DFT results

Crystal; Space group; Functional; Density [g/cm³]; Energy above competing phases [meV/atom]; Cohesive energy [eV/atom]; States at Fermi level [per eV per atom]
Na2AgSn2; I41/a; DFT-r2SCAN; 5.45; 81; 2.44; 0.27